Simulation summary

According to r2SCAN+D3(BJ)-ATM+SOC, monoclinic Na4H4TeSSe2 in Cm, #8 has a volume of the unit cell of 469.8 Å³ and a number of formula units Z of 2.